Simulation summary

| crystal | space group | case | theory | remark | result |
|---|---|---|---|---|---|
| spinel CdAl2O4 | Fd-3m | - | PBEsol+D4 | - | static dielectric constant 9 |
| monoclinic Ca4AgAuO6 | C2/m | (2+2) SL | r2SCAN | - | formation energy -2.2 eV per atom |
| monoclinic TiTe2S | P2_1/m | - | BEEF-vdW | - | calculated band gap 0.0 eV |
| half-Heusler ScNiSb | F-43m | - | r2SCAN | - | magnetic moment 0.0 μB per atom |
| MgPdAgGa | F-43m | - | r2SCAN | - | mean Bader basin volume (Mg) 5.5 Å³; mean Bader basin volume (Pd) 22.0 Å³; mean Bader basin volume (Ag) 20.3 Å³; mean Bader basin volume (Ga) 15.5 Å³ |
| monoclinic CuGe2As3 | Cc | - | MACE-MPA-0 (machine-learned potential) | - | bulk modulus 54 GPa |
| trigonal HfTaFe4 | P-3m1 | - | PBEsol | doubtful | calculated band gap 0.0 eV |
| Y6CuAg5 | Immm | - | r2SCAN | - | electrons per atom (filled shells, Y 4d) 2.2; band centre from the Fermi level (filled shells, Y 4d) -1.89 eV; electrons per atom (filled shells, Cu 3d) 9.7; band centre from the Fermi level (filled shells, Cu 3d) -3.01 eV; electrons per atom (filled shells, Ag 4d) 9.7; band centre from the Fermi level (filled shells, Ag 4d) -5.26 eV |
| rhombohedral CuGeAsTe | R3m | - | r2SCAN+rVV10 | - | shear modulus 21.3 GPa; Young's modulus 57.7 GPa; Poisson ratio 0.35; density 5.81 g/cm³; hydrostatic bulk modulus 65.7 GPa; universal anisotropy index 1.5 |
| SrV2F6 | P-31m | - | r2SCAN+U | - | mean Bader basin volume (Sr) 17.6 Å³; mean Bader basin volume (V) 10.3 Å³; mean Bader basin volume (F) 15.8 Å³ |
| monoclinic Mn2RhSe4 | Cm | evaluated at temperature T = 600 K | r2SCAN | metallic, and in good metals electrons carry most of the heat; the lattice part leaves out scattering by electrons, so may be too high | lattice thermal conductivity 0.97 W/(m K); isotopically pure lattice thermal conductivity 0.97 W/(m K); lattice thermal conductivity in 100 nm grains 0.88 W/(m K); lattice thermal diffusivity 0.47 mm²/s; isochoric heat capacity 2.04 MJ/(m³ K); heat capacity weighted anharmonic linewidth percent of frequency 6.4 |
| C10H16F6N10O2Si | P-1 | - | r2SCAN+rVV10 | - | mean Bader charge (Si) 3.41 e; mean Bader charge (C) 1.00 e; mean Bader charge (O) -1.25 e; mean Bader charge (N) -1.33 e; mean Bader charge (H) 0.48 e; mean Bader charge (F) -0.87 e |
| monoclinic PdAuTe4 | C2/m | - | r2SCAN+rVV10 | - | interband ε2 (0.5 eV) 102; interband ε2 (0.75 eV) 99; interband ε2 (1 eV) 65; interband ε2 (1.25 eV) 45; interband ε2 (1.5 eV) 35; interband ε2 (2 eV) 17 |
| trigonal AgSnSb | P3m1 | -0.5% equibiaxial strain in (0001) | r2SCAN | - | lattice constant a 4.167 Å; lattice constant c 5.093 Å; density 7.551 g/cm³; mean distance to the nearest neighbour 2.928 Å; shortest distance from Sn to its first shell of neighbours 2.954 Å; longest distance from Sn to its first shell of neighbours 2.966 Å |
| hexagonal Nb2CuAl3 | P6_3/mmc | - | PBEsol+DMFT | - | largest lasting moment of a d shell in the paramagnet 0.078 μB; largest instantaneous moment of a d shell 1.734 μB; mass enhancement of the quasiparticles 1.086 |
| CaMg8Ir4 | I4/mmm | - | r2SCAN | metallic, and in good metals electrons carry most of the heat | bulk over shear modulus 2.32; longitudinal sound speed 4.58 km/s; transverse sound speed 2.39 km/s; mean sound speed 2.68 km/s; Debye temperature 302 K; minimum lattice thermal conductivity 0.75 W/(m K) |